{"formula": "CoFe7", "sg": "P4/mmm, tetragonal", "xc": "r²SCAN", "rms displacement along one axis at 0 K (Fe) [Å]": 0.039, "rms displacement along one axis at 0 K (Co) [Å]": 0.038}